Simulation summary

formula	space group	theory	result
tetragonal Sc2WFeOs4B2	P4/mbm	r2SCAN	volume of the unit cell 266.8 Å³; number of formula units Z 2
Ba2CaSeO6	Fm-3m	r2SCAN+rVV10	volume of the unit cell (40 atoms) 545.6 Å³
orthorhombic CaSnO3	Amm2	r2SCAN	volume of the unit cell (Z = 2) 131.7 Å³
tetragonal Ca3MgO4	P4/mmm	r2SCAN+rVV10	volume of the unit cell (Z = 1) 101.7 Å³; volume per atom 12.72 Å³
ReNi2Pd2Cu3	P4mm	PBEsol	volume of the unit cell 98.70 Å³; number of formula units Z 1; volume per atom 12.34 Å³
rhombohedral Ca2AuP	R3m	PBEsol	volume of the unit cell (hexagonal axes, 12 atoms) 311.2 Å³
trigonal Cd2HgSe3	P3m1	Stillinger-Weber (force field)	volume of the unit cell 167.0 Å³; number of atoms in the cell 6; volume per atom 27.84 Å³
orthorhombic BaCu3	Pmmn	r2SCAN	volume of the unit cell 170.3 Å³; number of formula units Z 2
cubic Sr2HfZrO6	Fm-3m	PBE	volume of the unit cell 575.0 Å³; number of formula units Z 4; volume per atom 14.37 Å³
orthorhombic ordered Ta0.5Nb1.5Ga	Cmmm	r2SCAN	volume of the unit cell (12 atoms) 202.9 Å³
hexagonal ScMn6Ga2Ge4	P-6m2	r2SCAN	volume of the unit cell 193.7 Å³; number of formula units Z 1; volume per atom 14.90 Å³
monoclinic Ag2PtO3	C2/m	HSE06	volume of the unit cell (24 atoms) 333.1 Å³
orthorhombic SrCu2O3	Pmmn	SevenNet-0 (machine-learned potential)	volume of the unit cell 163.3 Å³; number of formula units Z 2; volume per atom 13.61 Å³
rhombohedral PbHg2MgTe4	R3m	HSE06	volume of the unit cell (hexagonal axes, 24 atoms) 906.4 Å³
cubic Mg2La	Fd-3m	PBEsol	volume of the unit cell (Z = 8) 653.2 Å³; volume per atom 27.22 Å³
rhombohedral PdPtTe3	R-3	r2SCAN+rVV10	volume of the unit cell (hexagonal axes) 740.4 Å³; number of formula units Z 6
orthorhombic LiCaAs	Pnma	r2SCAN	volume of the unit cell (12 atoms) 245.6 Å³; volume per atom 20.47 Å³
triclinic C6H8O4	P-1	r2SCAN+rVV10	volume of the unit cell (18 atoms) 154.8 Å³
orthorhombic MnHfF6	Cmcm	r2SCAN+U	volume of the unit cell (32 atoms) 608.3 Å³; volume per atom 19.01 Å³
Ca3SiN	Pm-3m	r2SCAN	volume of the unit cell (5 atoms) 109.5 Å³; volume per atom 21.90 Å³
Mg3NP	Pnma	PET-OMAD-S (machine-learned potential)	volume of the unit cell 288.5 Å³; number of atoms in the cell 20
monoclinic YScAl2Ge2	Pm	r2SCAN+SOC	volume of the unit cell 114.8 Å³; number of atoms in the cell 6; volume per atom 19.13 Å³
tetragonal Fe6Al2C	P4/mmm	r2SCAN	volume of the unit cell 104.0 Å³; number of formula units Z 1
Ta5W	C2/m	EAM (force field)	volume of the unit cell (Z = 2) 210.9 Å³
monoclinic Y3Cu2Zn4	C2/m	r2SCAN	volume of the unit cell (Z = 2) 349.6 Å³
tetragonal Zn2SeTe	P-4m2	PET-OMat-S (machine-learned potential)	volume of the unit cell 106.2 Å³; number of formula units Z 1; volume per atom 26.55 Å³
hexagonal Hf2S	P63/mmc	PBEsol	volume of the unit cell (6 atoms) 112.8 Å³; volume per atom 18.79 Å³
monoclinic VF3	C2/c	r2SCAN	volume of the unit cell 464.6 Å³; number of formula units Z 8
orthorhombic LaNi2PN	Cmcm	HSE06	volume of the unit cell 272.0 Å³; number of atoms in the cell 20
rhombohedral SrAl2P2	R-3m	r2SCAN	volume of the unit cell (hexagonal axes, 15 atoms) 342.4 Å³
orthorhombic CsCmMo2O8	Pccm	r2SCAN	volume of the unit cell 403.7 Å³; number of atoms in the cell 24
orthorhombic CoVTe4	Cmmm	LDA	volume of the unit cell (Z = 2) 274.4 Å³; volume per atom 22.87 Å³